Simulation summary

| compound | space group | system | theory | remark | result | lab value |
|---|---|---|---|---|---|---|
| N | R-3c | at 2 GPa | optPBE-vdW | doubtful: the pseudopotential, basis or grid may have caused an error | volume 16.4 Å³ per atom | - |
| monoclinic As2Ga2In5P5 | Cm, no. 8 | point defect V_As^{×} (next to 3 Ga and 1 In), 42-atom cell | HSE | doubtful | net spin moment of the cell 0.000 μB; largest spin moment on one atom 0.000 μB | - |
| cubic strontium osmium hydride Sr2OsH6 | Fm-3m, no. 225 | (3 3 1) surface, terminated by 2 H, with SrH beneath | r²SCAN | - | surface energy 0.74 J/m² | - |
| LaF2I | R-3m | -3% biaxial strain in the (0001) plane | HSE06+D3 | - | volume 21.4 Å³ per atom | - |
| triclinic AgCdKSSe | P-1, no. 2 | - | r²SCAN | - | lattice constant a 5.648 Å; lattice constant b 6.996 Å; lattice constant c 7.264 Å; density 4.433 g/cm³; mean distance to the nearest neighbour 2.609 Å | - |
| monoclinic sodium gallium rhodium oxide Na3Ga2RhO6 | C2/m, no. 12 | - | r²SCAN shifted to the HSE06 gap | - | refractive index at long wavelengths 1.93; electronic permittivity 3.72; refractive index at 589 nm 1.97; birefringence at long wavelengths 0.140; birefringence at 589 nm 0.155; Abbe number 35 | - |
| trigonal MnRh3Al2 intermetallic | P-3m1, no. 164 | - | r²SCAN | - | unscreened plasma energy of free electrons 4.50 eV; least unscreened plasma energy over polarisations 4.12 eV; lowest plasmon 19.59 eV; sunlight absorbed by an opaque piece 47 %; daylight through a 10 nm film 25 %; width of hyperbolic range 0.00 eV | - |
| orthorhombic rubidium beryllium fluoride Rb2BeF4 | Pnma, no. 62 | - | r²SCAN | - | energy above hull 0.0 meV/atom; cohesive energy 4.57 eV/atom; density 3.73 g/cm³ | - |
| Cs3SrCu2(SCN)7 | I-42m | - | r²SCAN | - | field gradient Vzz (Sr) 0.082 ×10²¹ V/m²; field gradient's asymmetry (Sr) 0.61; quadrupole coupling size (Sr) 0.603 MHz; highest NQR line (Sr) 0.097 MHz; field gradient Vzz (Cu) 3.49 ×10²¹ V/m²; field gradient's asymmetry (Cu) 0.19 | - |
| hexagonal CNb3Si3W2 | P63/mcm, no. 193 | (11-22) surface | r²SCAN | - | work function 4.39 eV | - |
| hexagonal magnesium cobalt phosphide Mg2Co12P7 | P-6, no. 174 | - | r²SCAN | - | interband ε2 (0.5 eV) 49; interband ε2 (0.75 eV) 34; interband ε2 (1 eV) 33; interband ε2 (1.25 eV) 34; interband ε2 (1.5 eV) 29; interband ε2 (2 eV) 24 | - |
| alpha-MgO4S | - | - | r²SCAN | - | static permittivity 6.4 | MgO4S (phase not stated): static permittivity = 8.2 (at 1.6 MHz) |
| Co2Si3 | P-3m1 | - | r²SCAN | - | states at the Fermi level per eV per atom of its element (Co 3d) 0.53; states at the Fermi level per eV per atom of its element (Si 3p) 0.12 | - |
| TiAg2Al4 | R-3m | - | r²SCAN | - | density 5.171 g/cm³; mean distance to the nearest neighbour 2.633 Å; lattice constant a 4.364 Å; lattice constant c 21.70 Å; mean distance from the Ag site to its 11 nearest neighbours 2.805 Å | - |
| tetragonal Bi2INdO4 | P4/mmm, no. 123 | point defect Sn_Bi, in the growth that favours it most | r²SCAN with HSE06 band edges | - | formation energy with Fermi level in mid gap 1.77 eV | - |
| tetragonal yttrium zirconium nitride YZr2N3 | I4/mmm, no. 139 | +1% biaxial strain in the (001) plane | AM05 | - | volume 12.7 Å³ per atom | - |